Simulation summary

[an optimally tuned hybrid with spin-orbit coupling] CuTeSeBr (P21/c): calculated band-gap energy = 2.0 eV
[r²SCAN] antiperovskite PdMn3N: current polarization (j_↑ − j_↓)/(j_↑ + j_↓) = 0.0 %, lowest plasma frequency ωp along any direction = 3.06 eV, ωp (maximum over directions) = 3.06 eV, electron mean free path–resistivity product λρ_0 = 18.9 10⁻¹⁶ Ω m², (ρλ)_min (best transport axis) = 18.9 10⁻¹⁶ Ω m², resistivity × electron MFP, worst axis = 18.9 10⁻¹⁶ Ω m²
[HSE] 1T-lithium titanium disulfide: magnetization M = 0.0 μB/atom
[GGA-PBEsol] InScN2 (R3m): CBM effective mass = 0.20 m_0
[MEAM (force field)] face-centered cubic platinum, +3% strain applied along the [110] axis: elastic strain energy = 6.768 meV/atom, uniaxial stress σ (positive in tension) = 4.485 GPa
[r²SCAN, of the electrons alone, at long wavelengths] K2ZrB2O6 (#166): refractive index = 1.744, birefringence = 0.167
[GGA-PBE] HgRbOBr (#51): V/N = 34 A^3/atom
[r²SCAN] WRbF4 (#127): max. atomic moment = 1.41 Bohr magnetons, μ0M = 0.00 T, lowest energy among non-FM spin configurations, referenced to FM = -40 meV per magnetic atom
[HSE] cuprite red copper oxide, under 20 GPa pressure: calculated band-gap energy = 1.9 eV; vs expt.: Cu2O (Pn-3m) at ambient pressure: band gap 2.1 eV (direct)
[r²SCAN+U] VO2 (P6122): max. atomic moment = 0.82 Bohr magnetons, μ0M = 0.16 T, abs(P(EF)) = 100 %, lowest energy among non-FM spin configurations, referenced to FM = 80 meV per magnetic atom
[SCAN] zinc-blende gallium monophosphide(110), film 7.7 angstroms in thickness: calculated band-gap energy = 1.5 eV; vs expt.: bulk GaP (zincblende, F-43m): band gap 2.25 eV (300 K)
[GGA-PBEsol] B1 silver monobromide, under 8 GPa pressure: Poisson's ratio from the Hill-averaged bulk and shear moduli = 0.435; vs expt.: AgBr (Fm-3m) at ambient pressure: Poisson's ratio 0.401 (isotropic-solid value)